First-principles data

compound  symmetry  system  theory  remark  result
monoclinic HfO2  P21/c  S on O's site next to interstitial F  HSE06  S_O–F_i(+5) can rearrange into a lower defect; the host may rearrange around S_O–F_i(+5); S_O–F_i(+5) may not be converged; S_O–F_i can rearrange into a lower defect  total magnetisation (charge state +5) 0 μ_B
RbMgAlS3  Cmcm  -  r2SCAN  -  E above hull 45 meV atom⁻¹; crystal binding energy relative to isolated atoms 4.02 eV per atom; density 2.66 g/cm^3